Calculated properties

V2Ru3Pt3 (Pmmm) by DFT (r2SCAN) → distance to the convex hull 7 meV per atom, cohesion energy 6.05 eV atom⁻¹, D(EF) 0.48 per eV per atom, γ_bare 9.12 mJ/(mol K²), density ρ 14.76 g/cm^3, ΔHf (incl. SOC) -0.394 eV atom⁻¹
Sc2WRu5Si2 (P4/mbm) by DFT (r2SCAN) → distance to the convex hull 0.0 meV per atom, cohesion energy 6.33 eV atom⁻¹, D(EF) 0.08 per eV per atom, γ_bare 2.0 mJ/(mol K²), density ρ 9.21 g/cm^3, ΔHf (incl. SOC) -0.644 eV atom⁻¹